First-principles data

At the DFT-r2SCAN level, MgUB2O7 in Pbcm (at 600 K) shows a cubic anharmonic force as a percentage of the harmonic force at classical thermal displacements of 20.

According to DFT-r2SCAN, CaB2C6 in Fmm2, orthorhombic (temp. 600 K) has a cubic anharmonic force as a percentage of the harmonic force at classical thermal displacements of 13, a four-phonon scattering as a percentage of all scattering of heat-carrying phonons of 9 and a tunnelling contribution as a percentage of thermal conductivity of 2.

According to r2SCAN+rVV10, PrRbTe4 in P4/nbm, tetragonal (temp. 300 K) has a cubic anharmonic force as a percentage of the harmonic force at classical thermal displacements of 23, a four-phonon scattering as a percentage of all scattering of heat-carrying phonons of 7 and a tunnelling contribution as a percentage of thermal conductivity of 9.

According to r2SCAN+U, CuCrSbO6 in P42nm (at 600 K) has a cubic anharmonic force as a percentage of the harmonic force at classical thermal displacements of 20, a four-phonon scattering as a percentage of all scattering of heat-carrying phonons of 6 and a tunnelling contribution as a percentage of thermal conductivity of 10.

At the DFT-r2SCAN level, face-centered cubic aluminium (temp. 600 K) shows a cubic anharmonic force as a percentage of the harmonic force at classical thermal displacements of 28, a four-phonon scattering as a percentage of all scattering of heat-carrying phonons of 30 and a tunnelling contribution as a percentage of thermal conductivity of 1.

According to r2SCAN+U, GaCoMgO4 in P4_122, tetragonal (temp. 600 K) has a cubic anharmonic force as a percentage of the harmonic force at classical thermal displacements of 20, a four-phonon scattering as a percentage of all scattering of heat-carrying phonons of 5 and a tunnelling contribution as a percentage of thermal conductivity of 4.

At the r2SCAN+U level, MnTi2SbO8 in Cmmm (at 600 K) shows a cubic anharmonic force as a percentage of the harmonic force at classical thermal displacements of 19, a four-phonon scattering as a percentage of all scattering of heat-carrying phonons of 12 and a tunnelling contribution as a percentage of thermal conductivity of 19.

According to DFT-r2SCAN, K3NaTh2O6 in C2/c (at 300 K) has a cubic anharmonic force as a percentage of the harmonic force at classical thermal displacements of 17, a four-phonon scattering as a percentage of all scattering of heat-carrying phonons of 14 and a tunnelling contribution as a percentage of thermal conductivity of 18.

At the r2SCAN+U level, RhMnCa2O6 in P2_1/m, monoclinic (temp. 600 K) shows a cubic anharmonic force as a percentage of the harmonic force at classical thermal displacements of 23, a four-phonon scattering as a percentage of all scattering of heat-carrying phonons of 13 and a tunnelling contribution as a percentage of thermal conductivity of 22.

At the DFT-r2SCAN level, SnAlO3 in P-31m, trigonal (temp. 300 K) shows a cubic anharmonic force as a percentage of the harmonic force at classical thermal displacements of 14, a four-phonon scattering as a percentage of all scattering of heat-carrying phonons of 3 and a tunnelling contribution as a percentage of thermal conductivity of 1.

At the DFT-r2SCAN level, stranskiite (CuZn2As2O8) (temp. 300 K) shows a cubic anharmonic force as a percentage of the harmonic force at classical thermal displacements of 16, a four-phonon scattering as a percentage of all scattering of heat-carrying phonons of 8 and a tunnelling contribution as a percentage of thermal conductivity of 5.

According to DFT-r2SCAN, Sn2RuNiNb2 in I-42d, tetragonal (temp. 600 K) has a cubic anharmonic force as a percentage of the harmonic force at classical thermal displacements of 17, a four-phonon scattering as a percentage of all scattering of heat-carrying phonons of 5 and a tunnelling contribution as a percentage of thermal conductivity of 6.

At the DFT-r2SCAN level, AlZnON in Pca2_1, orthorhombic (temp. 300 K) shows a cubic anharmonic force as a percentage of the harmonic force at classical thermal displacements of 16, a four-phonon scattering as a percentage of all scattering of heat-carrying phonons of 7 and a tunnelling contribution as a percentage of thermal conductivity of 1.

According to r2SCAN+rVV10, P2Se in P2_1/m, monoclinic (temp. 600 K) has a cubic anharmonic force as a percentage of the harmonic force at classical thermal displacements of 22, a four-phonon scattering as a percentage of all scattering of heat-carrying phonons of 15 and a tunnelling contribution as a percentage of thermal conductivity of 2.

According to DFT-r2SCAN, CsNa2Be6B5O15 in C2, monoclinic (temp. 300 K) has a cubic anharmonic force as a percentage of the harmonic force at classical thermal displacements of 13.

At the r2SCAN+rVV10 level, InGeSe3 in P-31m (at 600 K) shows a cubic anharmonic force as a percentage of the harmonic force at classical thermal displacements of 25, a four-phonon scattering as a percentage of all scattering of heat-carrying phonons of 11 and a tunnelling contribution as a percentage of thermal conductivity of 10.

According to r2SCAN+rVV10, Ba6SeS5 in C2/m (at 300 K) has a cubic anharmonic force as a percentage of the harmonic force at classical thermal displacements of 19 and a four-phonon scattering as a percentage of all scattering of heat-carrying phonons of 7.

According to DFT-r2SCAN, Ti3La4O12 in R-3, rhombohedral (temp. 600 K) has a cubic anharmonic force as a percentage of the harmonic force at classical thermal displacements of 19, a four-phonon scattering as a percentage of all scattering of heat-carrying phonons of 21 and a tunnelling contribution as a percentage of thermal conductivity of 50.

At the DFT-r2SCAN level, Nd3NaGeS7 in P6_3, hexagonal (temp. 300 K) shows a cubic anharmonic force as a percentage of the harmonic force at classical thermal displacements of 17, a four-phonon scattering as a percentage of all scattering of heat-carrying phonons of 4 and a tunnelling contribution as a percentage of thermal conductivity of 10.

According to DFT-r2SCAN, Co (cobalt metal) in Fm-3m, cubic (temp. 600 K) has a cubic anharmonic force as a percentage of the harmonic force at classical thermal displacements of 22, a four-phonon scattering as a percentage of all scattering of heat-carrying phonons of 30 and a tunnelling contribution as a percentage of thermal conductivity of 1.

According to r2SCAN+U, MnZnBi2O6 in R3, rhombohedral (temp. 300 K) has a cubic anharmonic force as a percentage of the harmonic force at classical thermal displacements of 15, a four-phonon scattering as a percentage of all scattering of heat-carrying phonons of 12 and a tunnelling contribution as a percentage of thermal conductivity of 17.

According to r2SCAN+rVV10, Al2Ba3As4 in Pnma, orthorhombic (temp. 600 K) has a cubic anharmonic force as a percentage of the harmonic force at classical thermal displacements of 29, a four-phonon scattering as a percentage of all scattering of heat-carrying phonons of 9 and a tunnelling contribution as a percentage of thermal conductivity of 26.

According to DFT-r2SCAN, gittinsite (ZrCaSi2O7) (temp. 600 K) has a cubic anharmonic force as a percentage of the harmonic force at classical thermal displacements of 19, a four-phonon scattering as a percentage of all scattering of heat-carrying phonons of 30 and a tunnelling contribution as a percentage of thermal conductivity of 36.

At the r2SCAN+U level, Al4Mn2Si5O18 in Cccm, orthorhombic (temp. 600 K) shows a cubic anharmonic force as a percentage of the harmonic force at classical thermal displacements of 19, a four-phonon scattering as a percentage of all scattering of heat-carrying phonons of 17 and a tunnelling contribution as a percentage of thermal conductivity of 35.